Calculated properties

## AlCePd2 in #62
r2SCAN results
principal EFG component Vzz at the Pd site: -8.52 ×10²¹ V/m²
asymmetry parameter η of the Pd EFG tensor: 0.83
size of the Pd NMR quadrupolar coupling CQ: 136 MHz
frequency of the uppermost Pd NQR line: 37.0 MHz
principal EFG component Vzz at the Al site: 2.05 ×10²¹ V/m²
asymmetry parameter η of the Al EFG tensor: 0.09

## Ba3As2O8(0001) (R-3m) on a Cu2O(111) (Pn-3m) substrate
r2SCAN+rVV10 results
work of interfacial separation: 0.97 J/m²
d_min (film–substrate): 1.92 Å
interface dipole potential step ΔV: -2.59 eV

## AuGa2Sc2 in #127
r2SCAN results
Ga 4p orbital occupancy per atom: 2.6
occupied Ga 4p band center relative to the Fermi level: -2.78 eV

## Mn2Sb2Sr in #164
r2SCAN+rVV10 results
max. atomic moment: 4.24 μB
spontaneous magnetization: 0.00 T